Simulation summary

* AgMnF3 (P63/mmc): r2SCAN+U theoretical density 4.78 g/cm^3
* Ta4Zn3 (P6/mmm): r2SCAN meta-GGA theoretical density 13.73 g/cm^3, signed distance to the hull of all other phases (positive above) -6 meV atom⁻¹, cohesive energy of the solid 5.31 eV/atom, electronic density of states at the Fermi level N(E_F) 0.37 per eV per atom
* Ag2MnPdF6 (P4/mmm): r2SCAN+U theoretical density 5.64 g/cm^3, signed distance to the hull of all other phases (positive above) 128 meV atom⁻¹
* Pb2FeVO6 (Cm): r2SCAN+U theoretical density 7.76 g/cm^3
* Rb4WRe2O12 (C2): r2SCAN meta-GGA theoretical density 4.57 g/cm^3, signed distance to the hull of all other phases (positive above) 36 meV atom⁻¹, cohesive energy of the solid 5.29 eV/atom
* LaNi3Mn4O12 (Im-3): r2SCAN meta-GGA theoretical density 6.19 g/cm^3, signed distance to the hull of all other phases (positive above) 88 meV atom⁻¹, cohesive energy of the solid 5.22 eV/atom, electronic density of states at the Fermi level N(E_F) 0.13 per eV per atom
* Mn3O4 (I41/amd): r2SCAN meta-GGA theoretical density 4.96 g/cm^3, signed distance to the hull of all other phases (positive above) 26 meV atom⁻¹, cohesive energy of the solid 5.06 eV/atom [expt.: density 4.8 g/cm³ (hausmannite, artificial oxide, specific gravity), cohesive energy 3226.6 kJ/mol (298 K)]
* Eu(N3)F (Cmcm): r2SCAN meta-GGA theoretical density 4.36 g/cm^3, signed distance to the hull of all other phases (positive above) 174 meV atom⁻¹, cohesive energy of the solid 4.79 eV/atom
* PbHClF2 (P21/m): r2SCAN+rVV10 theoretical density 6.17 g/cm^3, signed distance to the hull of all other phases (positive above) 2 meV atom⁻¹, cohesive energy of the solid 3.63 eV/atom
* K3BiCo2W2O12 (P42/nnm): r2SCAN+U theoretical density 6.90 g/cm^3, signed distance to the hull of all other phases (positive above) 122 meV atom⁻¹
* MgC2 (P42/mnm): r2SCAN meta-GGA theoretical density 2.10 g/cm^3, signed distance to the hull of all other phases (positive above) 310 meV atom⁻¹, cohesive energy of the solid 5.34 eV/atom [expt.: density 2.1 g/cm³ (tetragonal)]
* SrPd2Cd2 (I4/mmm): r2SCAN meta-GGA theoretical density 7.66 g/cm^3, signed distance to the hull of all other phases (positive above) 29 meV atom⁻¹, cohesive energy of the solid 2.94 eV/atom, electronic density of states at the Fermi level N(E_F) 0.32 per eV per atom